Calculated properties

Crystal  Space group  Theory  Remark  Net magnetic moment [μB/formula unit]
MnPtPdNi5  P4/mmm  rSCAN  another spin order may be lower  7.78